Simulation summary

| crystal | space group | system | theory | remark | result | experiment |
|---|---|---|---|---|---|---|
| ordered Sn0.25Ge0.75 | #63 | - | DFT (PBEsol) | - | density of electronic states g(E) within roughly 0.2 eV on either side of the Fermi level 0.041 states/eV per atom | - |
| rock-salt TiN | Fm-3m | -1.2% biaxial strain in the (111) plane | DFT (r2SCAN) | - | density of electronic states g(E) within roughly 0.2 eV on either side of the Fermi level 0.399 states/eV per atom; Fermi-surface average of vF 7.352 10⁵ m/s; Drude plasma energy ħω_p averaged over directions 7.974 eV; Drude ħω_p (ab-plane component) 8.028 eV; intraband plasma energy for polarisation parallel to the c axis 7.864 eV; ⟨ρλ⟩ (orientational average) 5.941 10⁻¹⁶ Ω m² | unstrained TiN (Fm-3m): plasma energy 7 eV |
| V2WSi2 | - | (100) film, about 10 Å thick (on the ordered crystal's own axes), with Nb for the outermost V | rev-vdW-DF2 | - | density of electronic states g(E) within roughly 0.2 eV on either side of the Fermi level 0.694 states/eV per atom | - |
| Hf2GeAs3 | #115 | - | WC | - | density of electronic states g(E) within roughly 0.2 eV on either side of the Fermi level 0.323 states/eV per atom | - |
| Ti2Au | I4/mcm | - | DFT (r2SCAN) | - | density of electronic states g(E) within roughly 0.2 eV on either side of the Fermi level 1.289 states/eV per atom; Drude plasma energy ħω_p averaged over directions 3.179 eV; Drude ħω_p (ab-plane component) 2.887 eV; intraband plasma energy for polarisation parallel to the c axis 3.693 eV; ⟨ρλ⟩ (orientational average) 11.28 10⁻¹⁶ Ω m²; ab-plane ρ × λ 13.97 10⁻¹⁶ Ω m² | - |
| Ge3Pb3C2 | #25 | - | r2SCAN+SOC | - | density of electronic states g(E) within roughly 0.2 eV on either side of the Fermi level 0.283 states/eV per atom | - |
| RuZr2N3 | #164 | on the lattice of Zr2NbN3 | DFT (LDA) | - | density of electronic states g(E) within roughly 0.2 eV on either side of the Fermi level 0.368 states/eV per atom | - |
| CuIrNiAl | Pmmm | - | DFT (PBEsol) | - | density of electronic states g(E) within roughly 0.2 eV on either side of the Fermi level 0.434 states/eV per atom; Fermi-surface average of vF 3.743 10⁵ m/s; VRH Poisson's ratio 0.332; longitudinal acoustic velocity (polycrystalline average) 5.341 km s⁻¹; speed of sound (shear waves, polycrystal) 2.679 km s⁻¹; θD^el 388.2 K | - |
| Na2AgAuTe2 | P-6m2 | - | optB88-vdW | - | density of electronic states g(E) within roughly 0.2 eV on either side of the Fermi level 0.034 states/eV per atom | - |
| RuHf4 | #87 | at 6 GPa | DFT (r2SCAN) | - | density of electronic states g(E) within roughly 0.2 eV on either side of the Fermi level 0.990 states/eV per atom | - |
| AgRuBa2C | #123 | - | SOGGA | doubtful | density of electronic states g(E) within roughly 0.2 eV on either side of the Fermi level 0.599 states/eV per atom | - |
| SnLa2N | #166 | - | DFT (r2SCAN) | - | density of electronic states g(E) within roughly 0.2 eV on either side of the Fermi level 0.373 states/eV per atom; Fermi-surface average of vF 4.974 10⁵ m/s; Drude plasma energy ħω_p averaged over directions 3.246 eV; Drude ħω_p (ab-plane component) 3.768 eV; ⟨ρλ⟩ (orientational average) 25.56 10⁻¹⁶ Ω m²; ab-plane ρ × λ 19.25 10⁻¹⁶ Ω m² | - |
| ZnCo2Lu3 | #123 | - | PBEsol+SOC | - | density of electronic states g(E) within roughly 0.2 eV on either side of the Fermi level 0.576 states/eV per atom; highest spin magnetic moment among all atomic sites 0.447 μ_B; maximum on-site orbital magnetic moment (absolute value) 0.041 μ_B | - |
| Ti3Ta3CN2 | #156 | - | r2SCAN+SOC | - | density of electronic states g(E) within roughly 0.2 eV on either side of the Fermi level 0.454 states/eV per atom | - |
| Ag3NiIr2 | #12 | - | DFT (PBEsol) | - | density of electronic states g(E) within roughly 0.2 eV on either side of the Fermi level 1.238 states/eV per atom | - |
| Ta2SrSi2C | #123 | on the lattice of SrMo2Si2C | hybrid DFT (HSE06) | - | density of electronic states g(E) within roughly 0.2 eV on either side of the Fermi level 0.272 states/eV per atom | - |
| SnAu2Sr3 | #123 | - | DFT (r2SCAN) | - | density of electronic states g(E) within roughly 0.2 eV on either side of the Fermi level 0.531 states/eV per atom; isotropic shear modulus μ (Hill approximation) 21.17 GPa; isotropic Young's modulus in the Voigt–Reuss–Hill (VRH) scheme 54.11 GPa; elastic stiffness constant C11 68.52 GPa; elastic stiffness constant C12 23.56 GPa; elastic stiffness constant C13 29.20 GPa | - |
| TiMoSi | P-62m | - | hybrid DFT (HSE06) | doubtful: the average over energy may be far from the value at the Fermi level itself, and can even change the other way | density of electronic states g(E) within roughly 0.2 eV on either side of the Fermi level 0.541 states/eV per atom | - |
| MnPd4Al5 | P4/mmm | (110) surface, 8.5 Å film | hybrid DFT (HSE06) | - | density of electronic states g(E) within roughly 0.2 eV on either side of the Fermi level 0.289 states/eV per atom; highest spin magnetic moment among all atomic sites 4.151 μ_B | - |
| MgCdHg2Te4 | P4mm | - | PBEsol+D3(BJ) | - | density of electronic states g(E) within roughly 0.2 eV on either side of the Fermi level 0.493 states/eV per atom | - |
| AlNb2MoC3 | #160 | - | OFR2 | - | density of electronic states g(E) within roughly 0.2 eV on either side of the Fermi level 0.335 states/eV per atom | - |
| Pd3Al | #221 | - | DFT (LDA) | - | density of electronic states g(E) within roughly 0.2 eV on either side of the Fermi level 0.821 states/eV per atom; Fermi-surface average of vF 3.458 10⁵ m/s | - |
| ZrAgGe | I4/mmm | - | DFT (r2SCAN) | - | density of electronic states g(E) within roughly 0.2 eV on either side of the Fermi level 0.262 states/eV per atom | - |
| Al4NiCoRu2 (1 0 0) surface | #139 | 10.4 Å film | DFT (r2SCAN) | - | density of electronic states g(E) within roughly 0.2 eV on either side of the Fermi level 0.581 states/eV per atom | - |
| AlCo2Si | #225 | +1.6% biaxial strain in the (110) plane | TPSS | - | density of electronic states g(E) within roughly 0.2 eV on either side of the Fermi level 0.287 states/eV per atom; Fermi-surface average of vF 6.175 10⁵ m/s; spin polarisation of the electronic states near the Fermi level 61.76 %; highest spin magnetic moment among all atomic sites 0.633 μ_B | - |
| Ga2Au3B | #25 | on the lattice of Ir3Ga2B | r2SCAN-L | - | density of electronic states g(E) within roughly 0.2 eV on either side of the Fermi level 0.307 states/eV per atom | - |
| ordered Sn2.5Ge1.5C | #160 | - | WC | - | density of electronic states g(E) within roughly 0.2 eV on either side of the Fermi level 0.167 states/eV per atom | - |
| Nb2TiWC4 | P3m1 | - | DFT (r2SCAN) | - | density of electronic states g(E) within roughly 0.2 eV on either side of the Fermi level 0.532 states/eV per atom | - |
| RuBa3N3 (0001) surface | #176 | 5.5 Å film | r2SCAN+SOC | - | density of electronic states g(E) within roughly 0.2 eV on either side of the Fermi level 1.212 states/eV per atom | - |
| ZnCo3 (11-20) surface | #166 | 6.3 Å film | hybrid DFT (HSE06) | - | density of electronic states g(E) within roughly 0.2 eV on either side of the Fermi level 0.182 states/eV per atom; spin polarisation of the electronic states near the Fermi level 52.25 %; highest spin magnetic moment among all atomic sites 2.207 μ_B | - |
| LaSr | #187 | on the lattice of CaLa | rSCAN | - | density of electronic states g(E) within roughly 0.2 eV on either side of the Fermi level 1.546 states/eV per atom; Fermi-surface average of vF 2.520 10⁵ m/s | - |
| AuNb4SiC2 | #187 | - | vdW-DF3-opt2 | - | density of electronic states g(E) within roughly 0.2 eV on either side of the Fermi level 0.557 states/eV per atom | - |